DFT results

Calculations on Bi4O3(BO3)2 (space group P21/c) with HSEsol yield a cell volume V (60 atoms) of 795.6 Å³ and a volume per atom of 13.26 Å³.
Calculations on InGaPSb (space group P3m1, trigonal) with PET-OMat-S+D3(BJ) (machine-learned potential) yield a unit cell volume of 108.5 Å³ and a number of atoms in the cell of 4.
With optPBE-vdW, we obtain for ScLuY2S6 (space group C2/m, monoclinic) a cell volume V of 434.8 Å³ and a number of atoms in the cell of 20.
With LDA+U, we obtain for FeNaO6Br (space group P312, trigonal) a cell volume V (Z = 1) of 99.81 Å³.